Simulation summary

Within HSE06, Nb5Mo in P-3m1 is found to have a conventional cell volume (Z = 1) of 104.0 Å³.
L10 HgPt was studied in rev-vdW-DF2, where its cell volume equals 35.42 Å³ and its number of atoms in the cell equals 2.
ZrVMoN3 in I4mm was studied in MACE-MPA-0 (machine-learned potential), where its unit-cell volume equals 129.2 Å³ and its number of atoms in the cell equals 12.
ZrTi3CrN5 in I4mm was studied in GGA-PBEsol, where its unit cell volume (Z = 2) equals 195.3 Å³ and its volume per atom equals 9.764 Å³.
Within r2SCAN+rVV10, Sm3NdS6 in P2_1/m is found to have a unit cell volume of 493.4 Å³ and a number of formula units Z of 2.
W2Ta in I4/mmm was studied in r²SCAN, where its cell volume equals 98.91 Å³, its number of formula units Z equals 2 and its volume per atom equals 16.49 Å³.
Within WC, SnSi7 in P3m1 is found to have a unit cell volume of 174.9 Å³, a number of formula units Z of 1 and a volume per atom of 21.86 Å³.
Within LAK, CrTiCN in P4/mmm (remark: not the ground state) is found to have a cell volume V (Z = 1) of 39.32 Å³.
Within SevenNet-l3i5 (machine-learned potential), Mg2GaAl3O8 in R3m is found to have a unit-cell volume (hexagonal axes, 42 atoms) of 416.1 Å³ and a volume per atom of 9.907 Å³.
Within LDA, IrSc2Mg in P4/mmm is found to have a unit cell volume of 77.45 Å³ and a number of formula units Z of 1.
Within LDA, SnSi3 in P3m1 is found to have a cell volume (4 atoms) of 90.22 Å³ and a volume per atom of 22.55 Å³.
Within SevenNet-0 (machine-learned potential), SnZrSe4 in I-4 is found to have a unit cell volume of 401.8 Å³ and a number of atoms in the cell of 12.
Within PET-OMAD-S (machine-learned potential), Al2CaSi2 in P-3m1 is found to have a cell volume V of 103.1 Å³, a number of formula units Z of 1 and a volume per atom of 20.61 Å³.
Within HSE06, Au2GeSe2Te in Imm2 is found to have a volume of the unit cell of 324.2 Å³, a number of atoms in the cell of 12 and a volume per atom of 27.01 Å³.
CeV4B4 in Immm was studied in r²SCAN, where its unit-cell volume (Z = 2) equals 199.6 Å³.
Within GGA-PBE, Nb3TaO8 in Cmmm is found to have a unit cell volume (24 atoms) of 286.6 Å³.
Within r²SCAN, Cd5Se4Te in I-4 is found to have a unit cell volume of 600.5 Å³, a number of atoms in the cell of 20 and a volume per atom of 30.03 Å³.
Within r²SCAN, AlGa2In2Sb5 in I-4m2 is found to have a cell volume V of 628.3 Å³ and a number of formula units Z of 2.
Within r²SCAN, GaRh in P2_13 is found to have a unit cell volume of 112.1 Å³ and a number of atoms in the cell of 8.
Within GGA-PBEsol, InPS3 in Immm is found to have a volume of the unit cell of 449.8 Å³ and a number of atoms in the cell of 20.
NiAu5 in P4/mmm was studied in SOGGA, where its cell volume (6 atoms) equals 93.78 Å³.
Within r2SCAN+rVV10, Ca2TeBr2 in P-3m1 is found to have a unit cell volume of 160.9 Å³ and a number of atoms in the cell of 5.
Ta2SrS5O in Cm was studied in r²SCAN, where its volume of the unit cell equals 402.7 Å³, its number of atoms in the cell equals 18 and its volume per atom equals 22.37 Å³.
NbAs in I41md was studied in LDA, where its volume of the unit cell equals 134.4 Å³ and its number of atoms in the cell equals 8.